Formula	Symmetry	Method	Result
RbCuPa₂S₅	I4/mcm, no. 140	r2SCAN	conventional cell volume 803.5 Å³; number of formula units Z 4
Hf₃Ti₂N₅	Immm, no. 71	PBE	conventional cell volume 219.6 Å³; number of formula units Z 2
FeRhPd	P4/nmm, no. 129	PBEsol	conventional cell volume 79.44 Å³; number of atoms in the cell 6
scandium monoselenide (ScSe)	P6₃/mmc, no. 194	r2SCAN	conventional cell volume 163.0 Å³; number of atoms in the cell 8; volume per atom 20.38 Å³
YW₄C₄	I4/m, no. 87	r2SCAN	conventional cell volume (Z = 2) 225.4 Å³
Na₂PdP	Cmcm, no. 63	PBEsol	conventional cell volume (Z = 4) 320.0 Å³; volume per atom 20.00 Å³
double perovskite LiLa₂SbO₆	-	r2SCAN	conventional cell volume 257.4 Å³; number of atoms in the cell 20
Sr₂AlBiO₆	Fm3̄m, no. 225	PBEsol	conventional cell volume 502.0 Å³; number of formula units Z 4; volume per atom 12.55 Å³
Pb₂Ca₂SbBiS	I4mm, no. 107	HSE06	conventional cell volume 452.7 Å³; number of formula units Z 2
CdZn4Te5	I-4m2	bond-order (force field)	conventional cell volume 571.9 Å³; number of atoms in the cell 20
CsMg₂Zn₂P₃	Pmmm, no. 47	r2SCAN	conventional cell volume 185.4 Å³; number of formula units Z 1
Ta₂CoZn	P4/mmm, no. 123	HSE06	conventional cell volume 59.57 Å³; number of formula units Z 1; volume per atom 14.89 Å³
BaSrBiI	R3m, no. 160	r2SCAN+SOC	conventional cell volume (hexagonal axes, Z = 3) 531.0 Å³
MoAgNi₂	I4̄m2, no. 119	MACE-MPA-0 (machine-learned potential)	conventional cell volume (8 atoms) 109.5 Å³
zinc-blende magnesium selenide	F4̄3m, no. 216	MACE-MPA-0 (machine-learned potential)	conventional cell volume (Z = 4) 216.7 Å³; volume per atom 27.09 Å³
beta1-Cu₃Al	-	PBE	conventional cell volume (Z = 4) 200.0 Å³
PbMn₂Cl₆	P3̄1m, no. 162	PET-OMat-S (machine-learned potential)	conventional cell volume 236.3 Å³; number of atoms in the cell 9
ZrPd₂Mg	Fm3̄m, no. 225	PBEsol	conventional cell volume 271.5 Å³; number of atoms in the cell 16
Ba₂ScTaO₆	P4/mmm, no. 123	PBEsol	conventional cell volume 138.1 Å³; number of formula units Z 1
Ca4BiS2I	I4/mmm	MS-PBEl	conventional cell volume 478.3 Å³; number of formula units Z 2
NaSb	P2₁/c, no. 14	PBEsol	conventional cell volume (16 atoms) 465.9 Å³
Sn₆CSi₃	R3m, no. 160	PBEsol	conventional cell volume (hexagonal axes, 30 atoms) 740.0 Å³
Pd₃Au₃Zn₂Al₄	P3̄m1, no. 164	r2SCAN	conventional cell volume 179.3 Å³; number of formula units Z 1
Ba₂Cd(BO₃)₂	C2/m, no. 12	r2SCAN	conventional cell volume 300.3 Å³; number of atoms in the cell 22